First-principles data

DFT (r2SCAN) gives Ca2Pt3Al5 (space group No. 36) a cell volume (Z = 4) of 729.2 Å³.